DFT results

Compound  Symmetry  System  expt.  Theory  Remark  Result
F2 Ge1  P2_12_12_1  +3% uniaxial strain parallel to [001]  -  rev-vdW-DF2  -  hole conductivity effective mass (directional harmonic mean) 2.442 mₑ; energy relative to the unstrained structure 0.643 meV per atom; uniaxial stress (tension positive) 0.816 GPa
Ge1 O3 Zn2  Cm  with the lattice vectors of CdZn2O3  -  RPBE  doubtful  hole conductivity effective mass (directional harmonic mean) 4.292 mₑ
β-SiC  -  +2% uniaxial strain parallel to [001]  unstrained SiC (3C, F-43m): hole mass 0.45 m_e  mBJ  -  hole conductivity effective mass (directional harmonic mean) 0.505 mₑ
BaCO3  R3m  +4.5% uniaxial strain along [0001], other dimensions held  -  PBEsol  doubtful  hole conductivity effective mass (directional harmonic mean) 2.460 mₑ
wurtzite BP  P6_3mc  biaxially strained by +2.4% in the (11-20) plane  -  PBE+rVV10L  -  hole conductivity effective mass (directional harmonic mean) 0.361 mₑ; energy relative to the unstrained structure 17.78 meV per atom; mean in-plane stress σ∥ (positive = tensile) 9.793 GPa
ceria (CeO2)  -  biaxially strained by +1.5% in the (001) plane  -  PBEsol  -  hole conductivity effective mass (directional harmonic mean) 1.395 mₑ; energy relative to the unstrained structure 6.662 meV per atom; mean in-plane stress σ∥ (positive = tensile) 5.751 GPa
perovskite KZnF3  -  -2% uniaxial strain parallel to [001]  -  rSCAN  doubtful  hole conductivity effective mass (directional harmonic mean) 1.114 mₑ
Al2 Ga1 N3  I4/mmm  -  -  r²SCAN  -  hole conductivity effective mass (directional harmonic mean) 0.728 mₑ
rutile MgF2  P4_2/mnm  uniaxial ε_[001] = +2%, ε⊥ = 0  -  PBE  -  hole conductivity effective mass (directional harmonic mean) 3.098 mₑ
cubic Rb2Se  -  -  -  revTPSS  doubtful  hole conductivity effective mass (directional harmonic mean) 2.718 mₑ
Al1 B1 P2  P-4m2  pressure: 10 GPa  -  r²SCAN  -  hole conductivity effective mass (directional harmonic mean) 0.318 mₑ
Ag1 Li1 Nb1 O6 Ta1  R3  -  -  PBE  doubtful  hole conductivity effective mass (directional harmonic mean) 1.911 mₑ
wurtzite CdSe  P63mc  -  hole mass 0.6 m_e  PBE+D3(BJ)  -  hole conductivity effective mass (directional harmonic mean) 0.194 mₑ
Ge3 N8 Si3  C2  -1% uniaxial strain parallel to [001]  -  PBEsol  doubtful  hole conductivity effective mass (directional harmonic mean) 1.341 mₑ
rock-salt CsF  Fm-3m  pressure: 2 GPa  -  PBEsol  -  hole conductivity effective mass (directional harmonic mean) 1.613 mₑ
wurtzite ZnSe  -  -  ZnSe (F-43m): shear modulus 29.1 GPa, Young's modulus 70.9 GPa; ZnSe (zincblende, F-43m): hole mass 0.6 m_e (300 K)  PBEsol  -  hole conductivity effective mass (directional harmonic mean) 0.258 mₑ; Voigt–Reuss–Hill shear modulus 27.96 GPa; Young's modulus (Voigt–Reuss–Hill average) 73.41 GPa; elastic stiffness coefficient c11 105.0 GPa; elastic stiffness coefficient c12 50.36 GPa
N2 Na1 Sb1  R-3m  -  -  LDA  -  hole conductivity effective mass (directional harmonic mean) 1.657 mₑ
O4 Sn3 Zn1  Pmm2  ultrathin sheet, 1 monolayer  -  PBE+D3(BJ)  -  hole conductivity effective mass (directional harmonic mean) 4.323 mₑ
zinc-blende InP  F-43m  -0.75% uniaxial strain parallel to [001]  unstrained InP (F-43m): hole mass 0.4 m_e (averaged)  GLLB-SC  -  hole conductivity effective mass (directional harmonic mean) 0.181 mₑ
Na1 O2 Tl1  R-3m  pressure: 1.5 GPa  -  PBEsol  -  hole conductivity effective mass (directional harmonic mean) 1.089 mₑ
rhombohedral perovskite KNbO3  -  -  -  PBE  doubtful  hole conductivity effective mass (directional harmonic mean) 1.685 mₑ
SrAgTeF  P4/nmm  on the lattice of BaAgTeF  -  PBEsol  doubtful  hole conductivity effective mass (directional harmonic mean) 0.412 mₑ
Al1 N3 Sc2  Immm  -  -  LDA  -  hole conductivity effective mass (directional harmonic mean) 0.399 mₑ
Lu1 Pt4 Sb4 Y3  P-43m  -  -  LDA  -  hole conductivity effective mass (directional harmonic mean) 0.108 mₑ; ΔH_mix relative to YPtSb (F-43m) and LuPtSb (F-43m) 0.663 meV per atom